First-principles data

Mg diffusing interstitially in zincblende BN (doubly positive) was studied in RPA+ on HSE06's orbitals (remark: this method missed its lab check), where its activation energy for 3D migration equals 1.57 eV. Mg migration by the vacancy mechanism in CdTe [F-43m] (zinc-blende, on Cd's site, paired with a vacancy of Cd, charge -2) was studied in DFT (r2SCAN), where its migration barrier for 3D diffusion equals 1.00 eV and its highest TS energy among impurity hops equals 0.91 eV. Within DFT (r2SCAN), C migration by the vacancy mechanism in BeO [P63mc] (wurtzite, on O's site, paired with a vacancy of O, charge 0) is found to have a barrier to migration along the (0 0 1) plane of 3.03 eV, a highest TS energy among impurity hops of 1.43 eV and an upper bound on the 3D migration barrier of 3.86 eV. Si vacancy migration in CrNb$_4$Si$_3$ [I4/mcm] (path: the easiest) was studied in r2SCAN on a learned potential's paths, where its diffusion barrier equals 1.39 eV. Within hybrid DFT (HSE06), B diffusing interstitially in hexagonal La$_2$O$_3$ (singly negative, unpaired electrons: 2) (remark: If the spin changes on the way, to 0 unpaired electrons, the barrier in r2SCAN could be as low as 1.32 eV; If the spin changes on the way, to 0 unpaired electrons, the barrier in HSE06 could be as low as 1.39 eV) is found to have a barrier to migration along the (0 0 1) plane of 1.91 eV. Sr migration by the interstitial mechanism in Sr4Bi2O [I4/mmm] (charge: 2, path: the easiest) was studied in r2SCAN+rVV10 on a learned potential's paths, where its diffusion barrier equals 0.71 eV. Within hybrid DFT (HSE06), the N–vacancy pair moving on the As sublattice in zincblende AlAs (singly positive) is found to have a migration barrier for 3D diffusion of 3.08 eV and a highest TS energy among impurity hops of 3.08 eV. Within DFT (r2SCAN), Mn diffusing interstitially in β-Ga$_2$O$_3$ (doubly positive, unpaired electrons: 5) is found to have a migration energy along [0 1 0] of 0.61 eV, an upper limit on E$_{mig}$ for (2 0 $\bar{1}$) in-plane diffusion of 1.31 eV and an upper bound on the 3D migration barrier of 1.41 eV. C diffusing interstitially in zincblende AsB (doubly negative) was studied in CCSD(T) embedded in RPA+ (remark: In earlier runs, with structures that HSE06 relaxed itself, its barrier was 1.44 eV, so r2SCAN's may not suit this or the later methods; HSE06's own value at that k-point differs by 0.49 eV from that with the cell's usual sampling, so the defect's levels disperse or its state differs; The program warned of gap_may_close; The region's orbitals weren't clearly set apart from the rest in both structures, so the two regions may not be alike; The program warned of embedding_orbital_count_uncertain and gap_may_close; this method missed its lab check), where its E$_m$ (at least along [0 0 1]) equals 1.40 eV. H diffusing interstitially in bulk 2H-S$_2$W (singly negative) was studied in DFT (r2SCAN) (remark: r2SCAN's barrier changed by -0.10 eV from the smaller supercell to the larger, so it may not be converged in the cell's size), where its barrier to migration along the (0 0 1) plane equals 0.36 eV and its upper bound on the 3D migration barrier equals 1.20 eV. O diffusing interstitially in diamond-cubic C (net charge 0) was studied in hybrid DFT (HSE06), where its migration barrier for 3D diffusion equals 3.14 eV. Li diffusing interstitially in β-N$_4$Si$_3$ (singly positive) was studied in RPA+ on HSE06's orbitals (remark: this method missed its lab check), where its migration energy along the [0 0 1] direction equals 0.03 eV.